Computed values

Ba1 C6 Fe2 Sr1 (Fm-3m, No. 225) | HSE06 (remark: doubtful) | elastic tensor component C11: 54.15 GPa | elastic tensor component C12: 177.2 GPa | elastic tensor component C44: 29.58 GPa
In (I4/mmm) | HSEsol (remark: from a calculation that gave no moduli) | elastic tensor component C11: 55.7 GPa | elastic tensor component C12: 36.0 GPa | elastic tensor component C13: 47.8 GPa | elastic tensor component C33: 44.8 GPa | elastic tensor component C44: 6.5 GPa | elastic tensor component C66: 3.2 GPa [observed: C11 = 44.5 GPa (single crystal, 293 K), C12 = 39.5 GPa (single crystal, 293 K), C13 = 40.51 GPa (tetragonal), C33 = 45.15 GPa (tetragonal, single crystal, 300 K, adiabatic), C44 = 6.6 GPa (tetragonal), C66 = 12.2 GPa (tetragonal, single crystal, 300 K, adiabatic)]
La2 Ni1 O6 V1 (R-3, No. 148) | PET-OMat-S (machine-learned potential) (remark: not the ground state) | elastic tensor component C11: 243.8 GPa | elastic tensor component C12: 146.1 GPa | elastic tensor component C13: 101.6 GPa | elastic tensor component C33: 234.6 GPa | elastic tensor component C44: -30.38 GPa
Al3 Cu2 Ta3 (P3m1, No. 156) | EAM (force field) | elastic tensor component C11: 53.97 GPa | elastic tensor component C12: 122.5 GPa | elastic tensor component C13: 36.10 GPa | elastic tensor component C33: 130.4 GPa | elastic tensor component C44: -22.53 GPa